{"compound": "BaAgBSe3", "space_group": "C2/m, no. 12", "method": "r²SCAN+rVV10", "remark": "has imaginary modes; without LO-TO splitting", "highest phonon wavenumber at q = 0 (without LO–TO splitting) [cm^-1]": 738}
{"compound": "Ca2Ag4Al5", "space_group": "Immm, no. 71", "method": "r²SCAN", "Vzz(Ca) [×10²¹ V/m²]": 1.82, "(Vxx − Vyy)/Vzz at the Ca site": 0.03, "magnitude of the Ca quadrupole coupling constant [MHz]": 1.79, "maximum calcium nuclear quadrupole resonance (NQR) frequency [MHz]": 0.384, "Vzz(Ag) [×10²¹ V/m²]": -5.80, "(Vxx − Vyy)/Vzz at the Ag site": 0.42}
{"compound": "VMn2Rh", "space_group": "P4/mmm", "method": "r²SCAN", "unscreened plasma frequency [eV]": 4.49, "root-mean-square Fermi velocity [×10⁵ m/s]": 5.28, "ρλ [×10⁻¹⁶ Ω m²]": 13.8, "lowest free-carrier plasma energy [eV]": 4.46, "plasma frequency along the direction where it is highest [eV]": 4.56, "resistivity–mean free path product along the best axis [×10⁻¹⁶ Ω m²]": 13.1}
{"compound": "Ba2CuO3", "space_group": "Immm, no. 71", "system": "uniaxially strained by -0.5% along [001]", "method": "LDA", "density of states within about 0.2 eV of the Fermi energy [states/eV per atom]": 0.119}
{"compound": "CsScS2", "space_group": "R-3m", "method": "GGA-PBEsol", "static relative permittivity": 15.4}
{"compound": "Sn3TeSeS", "space_group": "P21/m", "method": "r²SCAN + spin-orbit coupling", "remark": "The undoped crystal's own electrons and holes change the coefficient by 10 μV/K or more up to 10¹⁹ per cm³ at 600 K and up to 10¹⁹ at 900 K, and the second set's often at heavier doping and lower temperature too. Those values, of which some even have their sign reversed, hang on the gap, and on giving electrons and holes the same relaxation time. r2SCAN usually makes a gap too narrow. HSE06 gives these bands a gap of 0.54 eV", "σ/τ (undoped, 300 K) [×10¹⁸ per Ω m s]": 0.0017, "σ/τ (undoped, 600 K) [×10¹⁸ per Ω m s]": 0.16, "σ/τ (undoped, 900 K) [×10¹⁸ per Ω m s]": 0.92}
{"compound": "ordered In0.5Al0.5Sb", "space_group": "I-42d, no. 122", "system": "self-trapped hole", "method": "r²SCAN+rVV10", "remark": "no self-trapped carrier was found", "self-trapping energy EST [eV]": 0.00}
{"compound": "Cu2AlCrO4", "space_group": "P-3m1, no. 164", "method": "HSE", "magnitude of the largest Cr magnetic moment within atomic spheres [μ_B]": 2.43}
{"compound": "Sc6CoSb2 (11-20) surface", "space_group": "P-62m, no. 189", "system": "2 Sc termination above CoSb2", "method": "r²SCAN", "vacuum work function [eV]": 3.30}
{"compound": "Na2CoCuH6", "space_group": "P-3m1", "method": "r²SCAN", "Vzz(Na) [×10²¹ V/m²]": 1.20, "(Vxx − Vyy)/Vzz at the Na site": 0.00, "magnitude of the Na quadrupole coupling constant [MHz]": 3.01, "maximum sodium nuclear quadrupole resonance (NQR) frequency [MHz]": 1.51, "Vzz(Co) [×10²¹ V/m²]": 1.97, "(Vxx − Vyy)/Vzz at the Co site": 0.00}
{"compound": "BiCuPdSe3", "space_group": "P212121", "system": "Sn on Bi's site, in the growth that favours it most", "method": "r²SCAN with HSE06 band edges", "formation energy at the VBM for charge state 0 [eV]": 1.01, "formation energy at the VBM for charge state -1 [eV]": 1.02}
{"compound": "AgCuAl2S4", "space_group": "I-42m, no. 121", "method": "HISS", "elastic Debye temperature θD [K]": 351.2}
{"compound": "RuAl8", "space_group": "I4/mmm", "method": "r²SCAN", "unscreened plasma frequency [eV]": 6.16, "root-mean-square Fermi velocity [×10⁵ m/s]": 7.30, "ρλ [×10⁻¹⁶ Ω m²]": 10.1, "lowest free-carrier plasma energy [eV]": 5.55, "plasma frequency along the direction where it is highest [eV]": 7.22, "resistivity–mean free path product along the best axis [×10⁻¹⁶ Ω m²]": 7.99}
{"compound": "Pd8Ga2Ge", "space_group": "C2/m", "method": "r²SCAN", "ρ × λ (worst axis) [×10⁻¹⁶ Ω m²]": 20.5}
{"compound": "trigonal TiSe2(0001) grown on cubic PbF2(111)", "method": "r²SCAN+rVV10", "shortest distance across the interface [angstrom]": 3.03, "interface dipole [eV]": -0.13}
{"compound": "Ga2S2Te", "space_group": "I41md, no. 109", "method": "GGA-PBEsol", "optical absorption threshold at 10 per micron [eV]": 2.452, "589 nm reflectivity [%]": 29.02, "real part of the complex refractive index at 589 nm": 3.335, "extinction coefficient k at 589 nm": 0.040, "real part of the complex refractive index at 193 nm": 1.955, "extinction coefficient k at 193 nm": 1.999}
{"compound": "Cs2KMnF6", "space_group": "I4/mmm", "method": "r²SCAN+U", "F 2p orbital occupancy per atom": 5.7, "DOS-weighted average of E − E_VBM over occupied F 2p states [eV]": -3.46}
{"compound": "FeIr5", "space_group": "Cmmm", "method": "r²SCAN+DMFT at 600 K with a fixed double counting", "share of the density of states projected onto magnetic ions at the poorer gap edge in dynamical mean-field theory (0 if there is no gap or a wide band sets it) [%]": 0.00}
{"compound": "C8H20N6O4S2", "space_group": "P-1, no. 2", "method": "r²SCAN+rVV10", "mh* along [1−10] [m0]": 3.7, "mh* at 12° from [110] [m0]": 34}
{"compound": "HfCuAl", "space_group": "P4/nmm, no. 129", "method": "SevenNet-l3i5 (machine-learned potential)", "lowest optical phonon frequency at Γ (imaginary shown as negative) [cm^-1]": 75.19}
{"compound": "α-TeO2", "space_group": "P41212, no. 92", "system": "point defect H_i, under the most favorable growth conditions for the defect", "method": "r²SCAN with HSE06 band edges", "remark": "further charges may be stable", "formation energy at the VBM for charge state +1 [eV]": -1.47, "formation energy at the VBM for charge state -1 [eV]": 4.61}
{"compound": "MoPt5", "space_group": "Cmmm, no. 65", "method": "MACE-MPA-0 (machine-learned potential)", "average volume per atom [Å³ per atom]": 15.6}
{"compound": "a-Si-C-H (16 at.% C and 8 at.% H, balance Si, ρ = 2.123 g/cm³)", "method": "r²SCAN with HSE06's shift", "remark": "a learned potential made the glass; this method failed a lab check: refractive index", "RI at 633 nm": 3.667}
{"compound": "SrNiIn4", "space_group": "Cmcm", "method": "r²SCAN", "ρa(300 K) [uOhm cm]": 11, "electrical resistivity along the b axis at 300 K [uOhm cm]": 27, "ρ (I ∥ c) at 300 K [uOhm cm]": 20}
{"compound": "BiMgFe2O6", "space_group": "R3, no. 146", "method": "r²SCAN+U", "average volume per atom [Å³ per atom]": 11.3}
{"compound": "RuCu4Ni", "space_group": "Amm2, no. 38", "method": "SevenNet-l3i5 (machine-learned potential)", "bulk modulus B0 [GPa]": 180}
{"compound": "Ti6Ga2C", "space_group": "Fm-3m", "system": "(111) surface, 4.7 Å film", "method": "r²SCAN", "computed Eg [eV]": 0.00}
{"compound": "ZrSeS2", "space_group": "P21/m, no. 11", "system": "at a temperature of 300 K", "method": "r²SCAN+rVV10", "median heat-carrier speed in the most thermally conductive direction [km s⁻¹]": 2.5, "median phonon lifetime (heat-carrying modes, κ_max direction) [ps]": 21}
{"compound": "amorphous silicon strontium oxynitride (Sr/(Si+Sr) = 0.38, N/(N+O) = 0.37)", "method": "r²SCAN+rVV10", "remark": "a learned potential made the glass", "specific mass [g/cm³]": 3.58}
{"compound": "half-Heusler NbIrSn", "system": "point defect V_Nb^0, Nb-rich regime", "method": "r²SCAN", "formation energy E_f [eV]": 4.66}
{"compound": "Cr5Ga", "space_group": "Cmmm, no. 65", "method": "r²SCAN", "magnetization M [Bohr magnetons per atom]": 0.00}
{"compound": "Be2SeS", "space_group": "I-42d", "system": "interstitial Se, in the growth that favours it most", "method": "r²SCAN with HSE06 band edges", "formation energy at the VBM for charge state +2 [eV]": 3.02, "formation energy at the VBM for charge state +1 [eV]": 3.67}